Simulation summary

Y6Si2AsSe3 (C2/m) by r²SCAN => states at the Fermi level 0.18 per eV per atom
berlinite (aluminum orthophosphate), substitutional N on the O site (N_O), Wyckoff site 6c, atomic coordinates 0.16, 0.74, 0.78 by r²SCAN with HSE06 band edges => unpaired electrons (charge +1) 2, unpaired electrons (charge 0) 1, unpaired electrons (charge -1) 0.00
CsGdFeO3 (P2_1/m) by HSE06 => theoretical band gap 2.59 eV
Ba3ZnGa (Cmcm) by r²SCAN+rVV10 => plasma frequency 2.80 eV, rms Fermi velocity 4.45 ×10⁵ m/s, resistivity times mean free path 29.3 ×10⁻¹⁶ Ω m², lowest plasma frequency 1.54 eV, highest plasma frequency 3.26 eV, resistivity times mean free path along best axis 21.0 ×10⁻¹⁶ Ω m²
Rh4Sn3Bi (Pm) by r²SCAN => states at the Fermi level per eV per atom of its element (Rh 4d) 0.42, states at the Fermi level per eV per atom of its element (Sn 5s) 0.048, states at the Fermi level per eV per atom of its element (Sn 5p) 0.34, states at the Fermi level per eV per atom of its element (Bi 6s) 0.047, states at the Fermi level per eV per atom of its element (Bi 6p) 0.39
Ti5Ge3O (P6_3/mcm) by r²SCAN => rms displacement along one axis at 0 K (Ti) 0.040 Å, rms displacement along one axis at 0 K (Ge) 0.037 Å, rms displacement along one axis at 0 K (O) 0.056 Å
LuScTa2O8 (P2), neutral missing O atom (v_O) (next to 1 Lu, 1 Sc and 1 Ta), 24-atom supercell by r²SCAN0 => theoretical widest gap near the Fermi level 3.581 eV, theoretical gap between filled and empty levels 2.926 eV
KAgTiF6 (P312) by BEEF-vdW => volume 18.5 Å³/atom
Ti3Rh2 (P4/mmm) by r²SCAN => interband ε2 (0.5 eV) 94, interband ε2 (0.75 eV) 58, interband ε2 (1 eV) 38, interband ε2 (1.25 eV) 25, interband ε2 (1.5 eV) 21, interband ε2 (2 eV) 15
KSO2Br (Pmmn) by r²SCAN+rVV10 => energy above hull 50 meV/atom, cohesive energy 3.70 eV/atom, density 2.79 g/cm³
a-Si0.61Y0.39O1.31N0.33 by r²SCAN+rVV10 (remark: a learned potential made the glass) => mean Born charge (N) -2.31 e, mean Born charge (O) -1.99 e, mean Born charge (Si) 3.19 e, mean Born charge (Y) 3.66 e
Fr2ZnF5 (P4/mmm), -2% strain applied along the [110] axis by PET-MAD-S 1.6 (machine-learned potential) => lowest optical phonon at the zone centre (negative if imaginary) 39.52 cm⁻¹
Y2CoC (Immm), (105) surface plane, outermost layer Y, subsurface CoC by r²SCAN+rVV10 => surface energy 1.33 J/m2
InGa3Sb4 (P-43m) by r²SCAN+rVV10 => rms displacement along one axis at 298 K (In) 0.114 Å, rms displacement along one axis at 298 K (Ga) 0.111 Å, rms displacement along one axis at 298 K (Sb) 0.102 Å
CuIn0.75Al0.25S2 (I-42d), random solid solution by HSE06 => theoretical band gap 1.56 eV
HfTiSe4 (P2/m) by r²SCAN+rVV10 => elastic constant (C11) 39.3 GPa, elastic constant (C12) 9.9 GPa, elastic constant (C13) 10.2 GPa, elastic constant (C22) 125 GPa, elastic constant (C23) 26.6 GPa, elastic constant (C33) 127 GPa